Computed values

We ran DFT (r2SCAN) on Y12Ni6Bi (space group No. 204) and found that its crystal density is 5.79 g/cm^3, its E_compound − E_competing phases is -8 meV/atom, its atomisation energy per atom is 4.58 eV atom⁻¹ and its DOS at the Fermi level is 0.87 per eV per atom.

We ran DFT (PBEsol) on PrNiSi2 (100) (space group No. 63) (nonmagnetic calculation) and found that its electron work function is 3.93 eV.

When BaLaMnSe3 (space group No. 63) is calculated with r2SCAN+rVV10, the occupied Mn 3d band centre relative to E_F is -3.78 eV, the Se 4p electron count per atom (filled states) is 4.9 and the occupied Se 4p band centre relative to E_F is -4.16 eV.

We ran r2SCAN+rVV10 on Rh(110) on Mg2V2O7(001) and found that its shortest interatomic distance across the interface is 2.05 Å and its interfacial dipole energy is 0.166 eV.

When NbMnTe4 (space group No. 10) is calculated with r2SCAN+rVV10, the average Nb-site bond length (6 nearest neighbors) is 2.799 Å.

When AgAuIn2S4 (space group I-42m) is calculated with r2SCAN+rVV10, the m_e* in the ab plane is 0.053 mₑ and the electron effective mass along the c axis is 0.13 mₑ.

When P-4m2 AlGaAs2(100) [zincblende (110)] on R3m BaTiO3(11-20) is calculated with r2SCAN+rVV10, the work of separation W_sep is 1.66 J/m², the shortest interatomic distance across the interface is 1.81 Å and the interfacial dipole energy is 1.88 eV.

We ran DFT (r2SCAN) on Zr8NS2 (space group No. 12) and found that its first-neighbor distance r(Zr–N) is 2.28 Å and its first-neighbor distance r(Zr–S) is 2.63 Å.

When SrAlGeH (space group P3m1) is calculated with DFT (r2SCAN), the Frohlich constant for electrons is 0.509, the binding energy of the electron polaron is 20 meV, the α_h is 0.544, the hole polaron binding energy is 22 meV and the effective LO phonon energy ħω_LO is 40 meV.

When Ni2Fe3P6TeO24 (space group No. 146) is calculated with r2SCAN+U and HSE06, the ω_LO,max is 1284 cm-1.

When La2Ac3N4 (space group No. 164) is calculated with r2SCAN+rVV10, the E_f is -1.31 eV atom⁻¹.

When Cs2TlAgBr6 (space group No. 225) is calculated with vdW-DF-cx, the volume is 33.8 Å³ per atom.

When Fe5As (space group Cmmm) is calculated with DFT (r2SCAN), the maximum ρλ over the transport axes is 13.6 ×10⁻¹⁶ Ω m² and the spin polarization of the current is 56 %.

We ran DFT (r2SCAN) on Li3Be2As2Cl (space group No. 139) and found that its modulus of rigidity (G) is 32 GPa and its Young's modulus is 79 GPa.

When Li3BiS3 (space group No. 148) is calculated with DFT (r2SCAN), the volume is 20.4 Å³ per atom.

We ran DFT (r2SCAN) on La3AuS6 (space group No. 2) ((001) biaxial strain, ε = -3.6%) and found that its volume is 25.4 Å³ per atom.